DFT results

Formula, Theory, Remark, Magnetic moment per formula unit [μB]
Mn2AlB2 MAB phase, DFT (PBEsol), other calculations of this phase find no net moment, 0.68